Calculated properties

## Pt3IrW4 (space group Fmm2)
PET-OMat-S (machine-learned potential) results
bulk modulus K: 292 GPa

## SnSb (space group I4mm)
r2SCAN+rVV10 results
bulk modulus K: 50 GPa